Formula & Symmetry & Method & Result \\
\hline
gallium tin iodide GaSnI₄ & C2/m & DFT (r2SCAN) & volume of the conventional unit cell (Z = 4) 1043 Å³; volume per atom 43.45 Å³ \\
Zr₅GaBi intermetallic & P6₃/mmc & DFT (r2SCAN) & volume of the conventional unit cell (Z = 2) 308.6 Å³; volume per atom 22.04 Å³ \\
NiP (nickel monophosphide) & Cmc2₁ & DFT (r2SCAN) & volume of the conventional unit cell 294.0 Å³; number of formula units Z 12; volume per atom 12.25 Å³ \\
strontium lead ruthenium oxide SrPbRu₂O₆ & I4̄2m & DFT-PBE & volume of the conventional unit cell 250.2 Å³; number of atoms in the cell 20 \\
Ta₂NiPd₁₁Al₂ intermetallic & I4/mmm & PET-OMat-S (machine-learned potential) & volume of the conventional unit cell 478.4 Å³; number of atoms in the cell 32 \\
MgZn2-type TmOs₂ & - & DFT (r2SCAN) & volume of the conventional unit cell 208.9 Å³; number of atoms in the cell 12 \\
scandium aluminum nitride ScAlN₂ & Cm & DFT (r2SCAN) & volume of the conventional unit cell 237.2 Å³; number of formula units Z 6; volume per atom 9.884 Å³ \\
Ti3Ru5Al2 & P4/mmm & DFT-PBEsol & volume of the conventional unit cell (Z = 1) 137.5 Å³ \\
aluminum gallium arsenide Al₂GaAs₃ & I4̄m2 & PBEsol+D3 & volume of the conventional unit cell (Z = 2) 274.6 Å³; volume per atom 22.88 Å³ \\
strontium lanthanum palladium sulfide SrLa₂Pd₃S₄ & I4̄2d & DFT (r2SCAN) & volume of the conventional unit cell 843.6 Å³; number of atoms in the cell 40; volume per atom 21.09 Å³ \\
BaTi₄Cu₂ intermetallic & P4/mmm & DFT (r2SCAN) & volume of the conventional unit cell (77 atoms) 1702 Å³ \\
HfO2 & P-62m & DFT-PBE & volume of the conventional unit cell 90.09 Å³; number of formula units Z 3 \\
indium aluminum arsenide InAl₃As₄ & P3m1 & DFT-PBEsol & volume of the conventional unit cell 193.2 Å³; number of formula units Z 1; volume per atom 24.15 Å³ \\
lanthanum platinum silicide LaPtSi & I4₁md & rev-vdW-DF2 & volume of the conventional unit cell (Z = 4) 264.5 Å³; volume per atom 22.04 Å³ \\
ScInN2 & P3m1 & DFT-PBE & volume of the conventional unit cell 60.82 Å³; number of atoms in the cell 4 \\
Sn5S7Se3 & Cm & PBE+D3(BJ) & volume of the conventional unit cell 704.6 Å³; number of atoms in the cell 30 \\